DFT (r2SCAN) predicts that Rh₃Ru₃H₄ (R3̄m) has a shear modulus G of 102 GPa and a Young's modulus of 270 GPa.

r²SCAN+rVV10 predicts that SrAl4Te7 (Pmn21) has a hole effective mass along b of 0.70 m_0, a m_h* (∥ c) of 2.0 m_0 and a m*_h,a of 4.1 m_0.

r²SCAN+rVV10 predicts that BiY₄Sb₂As (P2/m) has an ε′(633 nm) of 8.4 and a dielectric loss factor ε″ at 633 nm wavelength of 11.

In experiments on BaCoF4 (Cmc21), the ordered moment is 3.4 μB (for Co, 4.7 K). r²SCAN0 gives BaCoF4 (Cmc21) a Co spin moment of 2.65 Bohr magnetons.

r²SCAN+U predicts that WAlO₄ (P2₁/c) has a root-mean-square displacement of aluminum atoms along a at 298 K of 0.058 Å, an Al rms displacement from equilibrium along b, ⟨u_b²⟩^(1/2), at 298 K of 0.063 Å, a u_rms of Al along c at 298 K of 0.062 Å, a root-mean-square displacement of tungsten atoms along a at 298 K of 0.050 Å, a W rms displacement from equilibrium along b, ⟨u_b²⟩^(1/2), at 298 K of 0.050 Å and a u_rms of W along c at 298 K of 0.052 Å.

DFT (r2SCAN) gives Sc₅YAs₆ (C2/m) an ε′(633 nm) of 8.7 and a dielectric loss factor ε″ at 633 nm wavelength of 14.

r²SCAN+rVV10 with HSE06 band edges predicts that the orthorhombic GeS(100)/cubic ErNiSb(110) heterojunction (remark: 4f levels left out) has a valence-band edge of GeS above that of ErNiSb of -1.28 eV and a conduction-band edge of GeS above that of ErNiSb of 0.01 eV.

r²SCAN shifted to the HSE06 gap predicts that NpPmLi₂O₆ (R3̄) (remark: 4f levels left out) has a direct absorption onset at α = 1 μm⁻¹ of 3.21 eV, a computed absorption onset relative to the band gap of 0.04 eV, a direct absorption onset at α = 10 μm⁻¹ of 4.19 eV, a direct absorption coefficient at 589 nm of 0.00 per μm and a theoretical maximum power conversion efficiency of a 0.5 μm thick solar cell from direct absorption of 2.3 %.

r²SCAN+rVV10 gives GaBa₃Sb₃ (Pnma) an n-type DOS effective mass of 0.78 m_0, a N_c at 300 K of 1.7e+19 per cm³, a gap to the next-higher conduction band of 0.11 eV, a valence-band hole effective mass of 0.72 m_0, a hole density-of-states effective mass of 1.5 m_0 and a 300 K effective density of valence-band states N_V of 4.4e+19 per cm³.

r²SCAN+rVV10 gives C₁₂H₁₁N₃O₇ (P1̄) an n-type DOS effective mass of 8.5 m_0, a N_c at 300 K of 6.2e+20 per cm³, a gap to the next-higher conduction band of 0.06 eV, a valence-band hole effective mass of 16 m_0, a hole density-of-states effective mass of 8.4 m_0 and a 300 K effective density of valence-band states N_V of 6.1e+20 per cm³.

hybrid DFT (HSE06) predicts that C₈H₄F₃NO₃ (Pnma) has a computed E_g of 3.79 eV.

DFT (r2SCAN) predicts that Dy₃CeNa₄S₈ (R3̄m) has an ab-plane effective electron mass of 0.62 m_0 and an electron effective mass along [001] of 0.83 m_0.